Calculated properties

ZrY6N6F2 [R-3m] | r²SCAN | unit cell volume (hexagonal axes): 633.1 Å³ | number of formula units Z: 3 | volume per atom: 14.07 Å³
VPt3 [P63/mmc] | r²SCAN | unit-cell volume (Z = 2): 118.0 Å³ | volume per atom: 14.75 Å³
Ga2InP3 [C2221] | MACE-MPA-0 (machine-learned potential) | cell volume V: 546.9 Å³ | number of formula units Z: 4
Li2Pt2La4In7Mg [P1] | r²SCAN | cell volume: 386.7 Å³ | number of formula units Z: 1
CdZnBr4 [P2221] | PET-MAD-S 1.6 (machine-learned potential) | volume of the conventional unit cell: 394.1 Å³ | number of atoms in the cell: 12 | volume per atom: 32.84 Å³
CdSbS2Br [C2/m] | PET-OMAD-S (machine-learned potential) | unit cell volume (Z = 4): 478.2 Å³
Fe2Pd4Ni5 [C2/m] | HSE06 (remark: doubtful: the cells may be in different spin or electronic states, so their differences needn't come from the stated change) | cell volume: 289.2 Å³ | number of formula units Z: 2
SnCl3Br [Pmn21] | rev-vdW-DF2 (remark: doubtful: two programs disagree under rev-vdW-DF2) | volume of the unit cell: 329.9 Å³ | number of atoms in the cell: 10